Computed values

Compound & Symmetry & Method & Remark & Result \\
\hline
CaYC4 & Cmmm & DFT-PBEsol & - & unit cell volume 168.7 Å³; number of atoms in the cell 12 \\
Ag4In3Sn & Pmm2, orthorhombic & DFT-PBE & - & cell volume (Z = 1) 176.8 Å³ \\
CdMg3SeS3 & Pmm2, orthorhombic & PET-MAD-S 1.6 (machine-learned potential) & - & conventional cell volume 193.0 Å³; number of formula units Z 1 \\
TiW2O6 & P42/mnm & DFT-r2SCAN & - & cell volume V (18 atoms) 195.7 Å³ \\
ordered Mg0.5Hg0.5Se & R3m, rhombohedral & DFT-PBEsol & - & unit cell volume (hexagonal axes) 329.9 Å³; number of atoms in the cell 12; volume per atom 27.49 Å³ \\
B2 PdAl & - & DFT-HSE06 & - & volume of the unit cell 28.41 Å³; number of formula units Z 1 \\
HoFe2Sn2 & I4/mmm & DFT-PBEsol & - & unit cell volume (10 atoms) 196.7 Å³; volume per atom 19.67 Å³ \\
PdPt7Sn & Imm2, orthorhombic & DFT-r2SCAN & - & volume of the unit cell 282.6 Å³; number of atoms in the cell 18; volume per atom 15.70 Å³ \\
CrFe4Ir4 & I4/mmm, tetragonal & DFT-r2SCAN & doubtful & cell volume V (Z = 2) 240.4 Å³ \\
Na5Cu3Ti4O12 & C2/m, monoclinic & r2SCANh & - & conventional cell volume 541.0 Å³; number of formula units Z 2 \\
NaLi2Rh3Se6 & R-3, rhombohedral & MACE-MPA-0+D3(BJ) (machine-learned potential) & - & unit cell volume (hexagonal axes) 664.9 Å³; number of atoms in the cell 36; volume per atom 18.47 Å³ \\
Cs5MnS4 & I222 & DFT-PBE & - & conventional cell volume 835.6 Å³; number of formula units Z 2; volume per atom 41.78 Å³ \\
zincblende gallium antimonide & F-43m, cubic & rVV10 & - & unit cell volume (8 atoms) 244.0 Å³; volume per atom 30.50 Å³ \\
Pb3BiAuSeS4 & Cm, monoclinic & rev-vdW-DF2 & - & conventional cell volume (20 atoms) 537.0 Å³ \\
CuIn3P2Se2 & P-4m2 & OFR2 & - & cell volume (Z = 1) 198.5 Å³; volume per atom 24.81 Å³ \\
Pb4CdTe5 & I4/m, tetragonal & DFT-PBEsol & - & volume of the unit cell 642.8 Å³; number of atoms in the cell 20 \\